DFT results

compound	space group	method	result
WMo3	P2/m	MACE-MPA-0 (machine-learned potential)	volume of the conventional unit cell 63.05 Å³; number of formula units Z 1
Rb3(OH)3·2H2O	Pm	r²SCAN+rVV10	volume of the conventional unit cell (15 atoms) 180.9 Å³